{"formula": "Zn4La(110) surface", "sg": "Cmcm, No. 63", "case": "Zn termination above 2 Zn", "xc": "r²SCAN", "specific surface energy [J m⁻²]": 1.06}
{"formula": "CrCuF6", "sg": "R-3, No. 148", "xc": "r²SCAN+U", "phonon contribution to the Helmholtz free energy (T = 50 K) [meV atom⁻¹]": 59, "phonon contribution to the Helmholtz free energy (T = 100 K) [meV atom⁻¹]": 57, "phonon contribution to the Helmholtz free energy (T = 200 K) [meV atom⁻¹]": 49, "phonon contribution to the Helmholtz free energy (T = 298 K) [meV atom⁻¹]": 32, "phonon contribution to the Helmholtz free energy (T = 600 K) [meV atom⁻¹]": -58, "phonon contribution to the Helmholtz free energy (T = 1000 K) [meV atom⁻¹]": -233}
{"formula": "RbCoO6I", "sg": "P312", "xc": "MACE-MPA-0 (machine-learned potential)", "elastic stiffness constant C44 [GPa]": 10.17, "Hill-averaged Poisson ratio": 0.280, "polycrystalline P-wave velocity [km s⁻¹]": 3.954, "speed of sound (shear waves, polycrystal) [km s⁻¹]": 2.186, "Debye temperature ΘD from the average sound velocity [K]": 290.7}
{"formula": "Au2BaO4", "sg": "I41/a, No. 88", "xc": "r²SCAN", "u_rms of Ba along c at 298 K [angstrom]": 0.088, "rms thermal displacement of Ba atoms normal to the c axis at 298 K [angstrom]": 0.091, "u_rms of Au along c at 298 K [angstrom]": 0.062, "rms thermal displacement of Au atoms normal to the c axis at 298 K [angstrom]": 0.076, "u_rms of O along c at 298 K [angstrom]": 0.080, "rms thermal displacement of O atoms normal to the c axis at 298 K [angstrom]": 0.098}
{"formula": "AlAu6Si", "sg": "I-42m, No. 121", "xc": "r²SCAN", "calculated VBM–CBM gap [eV]": 0.00}
{"formula": "BaLiNaGeS4", "sg": "I-4, No. 82", "xc": "r²SCAN", "electron effective mass in the ab plane [m₀]": 0.62, "electron effective mass along c [m₀]": 0.44}
{"formula": "NaSn(C2O4)F·H2O", "sg": "P-1, No. 2", "case": "p-type conduction", "xc": "r²SCAN + SOC", "highest power factor normalised by the relaxation time at room temperature [×10¹⁰ W/(m K² s)]": 7.2, "highest power factor normalised by the relaxation time at 600 K [×10¹⁰ W/(m K² s)]": 12, "highest power factor normalised by the relaxation time at 900 K [×10¹⁰ W/(m K² s)]": 14}
{"formula": "Sr4SbBiO", "sg": "I4mm, No. 107", "xc": "HISS", "calculated smallest direct gap [eV]": 1.939}
{"formula": "GaSiP", "sg": "R3m, No. 160", "xc": "HSE", "calculated minimum direct band gap [eV]": 2.05}
{"formula": "Nb5Se2S2", "sg": "P42/n, No. 86", "xc": "r²SCAN", "crystal density [g/cm3]": 6.99, "formation energy ΔEcp relative to the most competing phases [meV atom⁻¹]": 27, "atomization energy per atom [eV atom⁻¹]": 5.70, "total density of states (TDOS) at EF [per eV per atom]": 0.58}
{"formula": "CO2Cl2", "sg": "C2/m, No. 12", "xc": "r²SCAN+rVV10", "volume [Å3/atom]": 19.4}
{"formula": "Ga4CaBaO8", "sg": "Imm2, No. 44", "xc": "r²SCAN", "largest electro-optic tensor element rij [pm/V]": 1.33, "largest EO figure of merit n³r [pm/V]": 7.92, "maximum n³r/ε with ε along the applied field [pm/V]": 0.67}
{"formula": "K2C6O4Br2·2H2O", "sg": "P21/c, No. 14", "xc": "r²SCAN+rVV10", "ΔHf [eV atom⁻¹]": -0.88}
{"formula": "CuLa4O7", "sg": "C2/m, No. 12", "xc": "r²SCAN", "B/G": 2.32, "longitudinal speed of sound [km s⁻¹]": 5.49, "shear wave velocity [km s⁻¹]": 2.87, "mean sound velocity vm [km s⁻¹]": 3.22, "θD [K]": 387, "κL,min [W m⁻¹ K⁻¹]": 1.0}
{"formula": "YPd5Al2", "sg": "I4/mmm", "xc": "r²SCAN", "ΔHf [eV atom⁻¹]": -0.95}
{"formula": "InScS2", "sg": "R-3m, No. 166", "case": "sulfur self-interstitial", "xc": "r²SCAN with HSE06 band edges", "remark": "further charges may be stable", "zero-phonon transition energy for hole capture by the q = -1 defect [eV]": 0.62, "structural relaxation energy after a defect of charge -1 captures a hole [eV]": 0.74, "average vibrational quantum for hole capture by a center of charge -1 [meV]": 23, "Huang–Rhys factor S (lower bound, hole capture, q = -1)": 33.0, "classical energy barrier for hole capture by multiphonon emission at charge -1 [eV]": 0.01}